First-principles data

Compound & Symmetry & Method & Result \\
\hline
Ag3RuO3F3 & R3 & r2SCAN & energy above hull 17 meV/atom; cohesive energy 3.65 eV/atom; states at Fermi level 0.40 per eV per atom; unenhanced Sommerfeld coefficient 9.4 mJ/(mol K²); density 6.59 g/cm³ \\
tetragonal Al₃Co & P4₂/mnm & r2SCAN & energy above hull 34 meV/atom; cohesive energy 4.21 eV/atom; states at Fermi level 0.21 per eV per atom; unenhanced Sommerfeld coefficient 1.92 mJ/(mol K²); density 3.88 g/cm³ \\
triclinic Ga₃FeLa₄O₁₂ & P-1 & r2SCAN+U & isochoric heat capacity (50 K) 66 J/(mol K); isochoric heat capacity (100 K) 178 J/(mol K); isochoric heat capacity (200 K) 332 J/(mol K); isochoric heat capacity (298 K) 404 J/(mol K); isochoric heat capacity (600 K) 470 J/(mol K); isochoric heat capacity (1000 K) 488 J/(mol K) \\
tetragonal InCuNb₄ & I422 & PBEsol+DMFT & electronic heat capacity coefficient γ 12.024 mJ/(mol K²) \\
Nb4P5 & I4/m & PBEsol+DMFT & electronic heat capacity coefficient γ 12.555 mJ/(mol K²) \\
cubic Cu₃S₂Cl₂ & I2₁3 & PBEsol+DMFT & electronic heat capacity coefficient γ 11.466 mJ/(mol K²) \\
Ag₂Ga (Ag → Cu substitution at 4 of 18 Ag sites) & - & r2SCAN & volume change on forming from the elements -7.11 %; heat of formation 0.00133 eV/atom; energy above competing phases 0.037 eV/atom \\
orthorhombic ZnHgSe₂ & Pmn2₁ & r2SCAN+rVV10 & vibrational entropy (50 K) 39.6 J/(mol K); vibrational entropy (100 K) 80.4 J/(mol K); vibrational entropy (200 K) 138.4 J/(mol K); vibrational entropy (298 K) 176.0 J/(mol K); vibrational entropy (600 K) 244.4 J/(mol K); vibrational entropy (1000 K) 294.8 J/(mol K) \\